Calculated properties

Pd3Se4 [R-3m] by r2SCAN+rVV10 -> ε2^inter(3 eV) 6.5, ε2^inter(5 eV) 4.4